Calculated properties

PBEsol predicts that Sc2ZnSnO6 [R3] has a volume of the unit cell (hexagonal axes, Z = 3) of 345.6 Å³ and a volume per atom of 11.52 Å³.

r2SCAN+U+rVV10 gives KMnO2 [Cm] a volume of the unit cell (8 atoms) of 102.7 Å³ and a volume per atom of 12.84 Å³.

HSE06 gives V3FeN [Cmcm] a volume of the unit cell of 213.7 Å³ and a number of atoms in the cell of 20.

MACE-MPA-0 (machine-learned potential) predicts that CsKNaI3 [C2/m] has a volume of the unit cell of 1110 Å³, a number of atoms in the cell of 24 and a volume per atom of 46.27 Å³.

vdW-DF2 gives Sc2S [P4/nmm] a volume of the unit cell (Z = 2) of 129.0 Å³.

r2SCAN+rVV10 gives Li3AmBr6 [C2] a volume of the unit cell of 525.0 Å³ and a number of formula units Z of 2.

vdW-DF3-opt1 predicts that hexagonal SrNiO3 [P6_3/mmc] has a volume of the unit cell of 117.0 Å³, a number of atoms in the cell of 10 and a volume per atom of 11.70 Å³.

r2SCAN+rVV10 gives Ca4SbBr5 [Immm] a volume of the unit cell (20 atoms) of 621.8 Å³.

HSE06 predicts that BaPtO3 [Cmcm] has a volume of the unit cell of 271.0 Å³, a number of atoms in the cell of 20 and a volume per atom of 13.55 Å³.

r²SCAN predicts that NbMoW5 [Cm] has a volume of the unit cell of 226.3 Å³ and a number of formula units Z of 2.

optB86b-vdW predicts that Mo4Si2CN [P-3m1] has a volume of the unit cell of 101.0 Å³ and a number of formula units Z of 1.

r²SCAN predicts that KSn2 [P6_3/mmc] has a volume of the unit cell of 373.4 Å³ and a number of atoms in the cell of 12.

r²SCAN predicts that SrLa2Se2F4 [I4/mmm] has a volume of the unit cell of 344.5 Å³, a number of formula units Z of 2 and a volume per atom of 19.14 Å³.

TPSS predicts that Al3Ge [P63/mmc] has a volume of the unit cell of 134.9 Å³ and a number of formula units Z of 2.

vdW-DF-cx predicts that NbPdGe [I4/mmm] has a volume of the unit cell (Z = 4) of 189.3 Å³ and a volume per atom of 15.77 Å³.

PET-OMat-S (machine-learned potential) gives cubic perovskite SrMoO3 a volume of the unit cell (5 atoms) of 67.23 Å³ and a volume per atom of 13.45 Å³.

SevenNet-l3i5 (machine-learned potential) gives Pb2AlTaO6 [P4/mmm] a volume of the unit cell (10 atoms) of 125.9 Å³.

r²SCAN gives Sr3Au7Ge4 [Imm2] a volume of the unit cell (28 atoms) of 594.4 Å³.

HSE06 gives Nb3VSi2Sn2 [P-6m2] a volume of the unit cell of 290.9 Å³ and a number of formula units Z of 2.

PBE gives NaWMoO6 [F-43m] a volume of the unit cell (36 atoms) of 459.4 Å³.

MACE-MPA-0 (machine-learned potential) predicts that Ru2Ni [Cmcm] has a volume of the unit cell (Z = 4) of 156.8 Å³.

LDA gives LiZrIrSn [F-43m] a volume of the unit cell (Z = 4) of 259.7 Å³.

r2SCAN+rVV10 predicts that Ir7PtBi6Sb3S7 [R3] has a volume of the unit cell (hexagonal axes, Z = 3) of 1429 Å³.

HISS gives TaW4Mo [P-3m1] a volume of the unit cell (Z = 1) of 95.59 Å³.

PBEsol predicts that Pt4SiGe3 [Pm] has a volume of the unit cell of 126.9 Å³ and a number of formula units Z of 1.

PBEsol gives Zr2CrN [R-3m] a volume of the unit cell (hexagonal axes, 12 atoms) of 179.4 Å³.

r2SCAN+U predicts that cryolite-type Na3CuF6 [P21/c] has a volume of the unit cell (Z = 2) of 238.6 Å³.

r2SCAN+D3(BJ)-ATM predicts that SrSiTeO6 [P-6c2] has a volume of the unit cell (Z = 2) of 229.1 Å³ and a volume per atom of 12.73 Å³.

r²SCAN gives Sc2Ni2Sn [P4/mbm] a volume of the unit cell of 168.3 Å³ and a number of atoms in the cell of 10.

PBEsol gives ZrPt5Cu2 [I4/mmm] a volume of the unit cell (16 atoms) of 233.7 Å³.

LDA gives NaLi2Sb [Amm2] a volume of the unit cell (Z = 2) of 226.3 Å³.

SevenNet-0 (machine-learned potential) gives Ta4Sb2AsP [P-3m1] a volume of the unit cell of 153.5 Å³ and a number of formula units Z of 1.